Simulation summary

Crystal, Symmetry, Theory, Result
WIn2O6, P212121, r²SCAN, mean Bader basin volume (In) 11.7 Å³; mean Bader basin volume (W) 8.5 Å³; mean Bader basin volume (O) 13.1 Å³
Cr5Si3B, P63/mcm, r²SCAN, mean Bader basin volume (Cr) 9.7 Å³; mean Bader basin volume (Si) 14.0 Å³; mean Bader basin volume (B) 8.8 Å³
UThNa2N4, P2/m, r²SCAN, mean Bader basin volume (Na) 9.3 Å³; mean Bader basin volume (Th) 19.7 Å³; mean Bader basin volume (U) 16.1 Å³; mean Bader basin volume (N) 17.9 Å³
In3Cu2PtLa3, P-62m, r²SCAN, mean Bader basin volume (La) 23.6 Å³; mean Bader basin volume (Pt) 25.9 Å³; mean Bader basin volume (Cu) 22.2 Å³; mean Bader basin volume (In) 24.3 Å³
Ag8Ca19N7, Fm-3m, r²SCAN, mean Bader basin volume (Ca) 15.4 Å³; mean Bader basin volume (Ag) 40.8 Å³; mean Bader basin volume (N) 19.8 Å³
V4CuSe8, F-43m, r²SCAN, mean Bader basin volume (Cu) 14.6 Å³; mean Bader basin volume (V) 10.1 Å³; mean Bader basin volume (Se) 26.1 Å³
AuNdSb, P63/mmc, r²SCAN, mean Bader basin volume (Nd) 20.9 Å³; mean Bader basin volume (Au) 25.5 Å³; mean Bader basin volume (Sb) 31.4 Å³
PdFeNa2O4, P2/m, r²SCAN+U, mean Bader basin volume (Na) 7.6 Å³; mean Bader basin volume (Fe) 7.9 Å³; mean Bader basin volume (Pd) 12.6 Å³; mean Bader basin volume (O) 13.0 Å³